Co3Si in P63/mmc, (0001) surface, ending in Co3Si over Co3Si by r2SCAN -> moment within spheres of topmost atoms (Co) 1.83 μB